triclinic La2MoO4(SeO3)2 (space group P-1) / r2SCAN / formation enthalpy: -2.3 eV per atom
orthorhombic Ba3Ag3Ga8 (space group Immm) / r2SCAN / perceptual lightness L*: 80 / color coordinate a*: 0.00 / yellowness (b*): -4 / chroma (C*ab): 4
Sn8GePb7 (space group P-4), -0.8% biaxial strain in the (110) plane / r2SCAN (remark: doubtful) / strain-induced change in total energy: 1.003 meV/atom
cubic MgRuIrSb (space group F-43m) / r2SCAN / λ at the reflectance dip: 430 nm / dip reflectivity R_dip: 40 %